Mg3TaO4 (space group Cmmm) was studied in PBEsol, where its cell volume (16 atoms) equals 157.2 Å³ and its volume per atom equals 9.824 Å³.
Within r²SCAN+rVV10, orthorhombic Ba1 Cu4 Pr3 (space group Pmmm, #47) is found to have a conventional cell volume of 212.3 Å³ and a number of formula units Z of 1.
rhombohedral Ag3 In1 Sc4 (space group R-3m, #166) was studied in r²SCAN, where its conventional cell volume (hexagonal axes, Z = 3) equals 493.7 Å³.
ScAl3N4 (space group Pm-3m) was studied in PW91, where its unit cell volume equals 75.01 Å³, its number of formula units Z equals 1 and its volume per atom equals 9.376 Å³.
NbRu (space group Cmmm) was studied in TM, where its unit cell volume (Z = 4) equals 125.3 Å³.
Within r²SCAN+U, rhombohedral F6 Mn1 Sr1 (space group R-3m, #166) is found to have a unit-cell volume (hexagonal axes, Z = 3) of 297.1 Å³.
Within HISS, tetragonal hafnium monosulfide (space group I4$_{1}$md, #109) is found to have a unit cell volume (Z = 4) of 135.2 Å³.
cubic Gd2 Mg1 O4 (space group Fd-3m, #227) was studied in r²SCAN, where its unit cell volume equals 836.1 Å³ and its number of formula units Z equals 8.
Within PBEsol, Ba2HfZrO6 (space group P4/mmm) is found to have a conventional cell volume (10 atoms) of 145.4 Å³.
Within PBEsol, monoclinic Ge5 Hf6 Si1 (space group C2, #5) is found to have a volume of the unit cell of 420.7 Å³, a number of formula units Z of 2 and a volume per atom of 17.53 Å³.
Within PET-OMAD-S (machine-learned potential), orthorhombic Ga1 In1 S2 (space group Pmn2$_{1}$, #31) is found to have a unit-cell volume of 171.9 Å³, a number of formula units Z of 2 and a volume per atom of 21.49 Å³.
Within r²SCAN+rVV10, trigonal C1 S4 Si1 Ta2 (space group P-3m1, #164) is found to have a unit cell volume (8 atoms) of 134.6 Å³.